Computed values

We ran DFT (LDA) on Au1 Pt1 (P-6m2) and found that its cell volume is 38.77 Å³, its number of atoms in the cell is 2 and its volume per atom is 19.39 Å³.

We ran Stillinger-Weber (force field) on Cd2 S1 Te1 (P-4m2) and found that its unit-cell volume is 116.5 Å³, its number of formula units Z is 1 and its volume per atom is 29.13 Å³.

When c-Zr3N4 (I-43d) is calculated with HISS, the unit cell volume (Z = 4) is 304.8 Å³ and the volume per atom is 10.89 Å³.

When C1 Ge1 Se1 Zn1 (I2_12_12_1) is calculated with DFT-PBEsol, the volume of the conventional unit cell (Z = 4) is 266.1 Å³ and the volume per atom is 16.63 Å³.

We ran r²SCAN+U on SrBiCdFeO6 (P21) and found that its cell volume V (20 atoms) is 254.0 Å³.

We ran PET-MAD-S 1.6 (machine-learned potential) on HfSiS (P4/nmm) and found that its cell volume is 99.37 Å³ and its number of formula units Z is 2.

When Nb1 Ni1 Te1 (P3m1) is calculated with rVV10, the unit-cell volume is 57.76 Å³, the number of atoms in the cell is 3 and the volume per atom is 19.25 Å³.

We ran DFT (r2SCAN) on Pb2 Tc1 Zr6 (P-62m) and found that its unit cell volume (Z = 1) is 202.4 Å³.

When CuAu-ordered Ga2SbAs is calculated with DFT-PBE, the cell volume (4 atoms) is 107.3 Å³ and the volume per atom is 26.83 Å³.

We ran DFT (r2SCAN) on Al3 Ga2 Sn1 Sr5 (P-6m2) and found that its cell volume is 308.4 Å³ and its number of formula units Z is 1.

When Bi1 K1 O6 Ti2 (R3) is calculated with DFT (r2SCAN), the cell volume (hexagonal axes, 30 atoms) is 371.1 Å³ and the volume per atom is 12.37 Å³.

We ran SevenNet-0 (machine-learned potential) on Cd1 Pb2 S5 Sn2 (R3m) and found that its volume of the conventional unit cell (hexagonal axes) is 755.0 Å³, its number of atoms in the cell is 30 and its volume per atom is 25.17 Å³.